First-principles data

NaZnHf2F11 (space group C2/m, no. 12)
functional: r2SCAN shifted to the HSE06 gap
refractive index for 589 nm light polarised parallel to the c-axis: 1.46
n (E ∥ b, λ = 589 nm): 1.47
n(589 nm) for E ⊥ bc: 1.48